Computed values

r2SCAN shifted to the HSE06 gap predicts that Rb2SmTmO4 [P2/m] (remark: 4f levels left out) has an onset of direct absorption at 1 per μm of 5.07 eV, a theoretical onset above band gap of 0.20 eV, an onset of direct absorption at 10 per μm of 5.50 eV, a direct absorption at 589 nm of 0.00 per μm and an efficiency of an ideal solar cell 0.5 μm thick by direct absorption of 0.0 %. AM05 predicts that CaRh2GaSi [I4mm] has a density of states within about 0.4 eV of the Fermi level of 0.399 states/eV per atom. r2SCAN+rVV10 predicts that CaAg(010) on Ag2BaSnSe4(010) (remark: this method failed a lab check: work of separation) has a work of separation of 1.19 J/m². r2SCAN+rVV10 predicts that germanium disulfide (GeS2) [P4_2/nmc] (at 600 K) has a median free path (heat carriers) of 25 nm, a median speed (heat carriers) of 3.8 km/s and a median lifetime (heat carriers) of 6.0 ps. r2SCAN+U predicts that perovskite samarium chromite has a mean phonon frequency (Sm) of 138 cm-1, a mean phonon frequency (Cr) of 328 cm-1 and a mean phonon frequency (O) of 441 cm-1. r2SCAN predicts that Mg5In5Sn2 [C2/m] has an elastic constant (C11) of 71.1 GPa, an elastic constant (C12) of 30.3 GPa, an elastic constant (C13) of 40.6 GPa, an elastic constant (C22) of 75.3 GPa, an elastic constant (C23) of 35.8 GPa and an elastic constant (C33) of 65.1 GPa. r2SCAN+rVV10, against HSE06's band edges gives In at the Mg position in Mg4CdTe5 [P3m1] a defect's deepest level, from the nearer band edge of 0.89 eV and a In's donor level below the conduction-band bottom of 0.89 eV. optB86b-vdW gives iodine monochloride (ICl) [P2_1/c] an energy of formation of -0.27 eV/atom. Experimentally, it has a formation enthalpy of -8.44 kcal/mol, or -0.183 eV/atom (α, 298 K).